First-principles data

Task: estimate the PBE result for trigonal Nb2O9Pb4 in P-3m1, No. 164.
Answer: unit-cell volume 246.2 Å³, number of formula units Z 1 and volume per atom 16.41 Å³

Q: What does HSE06 give for tetragonal Ni2RuY3 in P4/mmm, No. 123?
A: The unit-cell volume is 115.6 Å³, the number of atoms in the cell is 6 and the volume per atom is 19.27 Å³.

Task: estimate the MACE-MPA-0 (machine-learned potential) result for tetragonal InLa3Mg2 in P4/mmm, No. 123.
Answer: unit-cell volume (Z = 1) 186.1 Å³

Q: What does r2SCAN give for Rb3Cr(O2)4 in I-42m?
A: The unit-cell volume (24 atoms) is 379.4 Å³.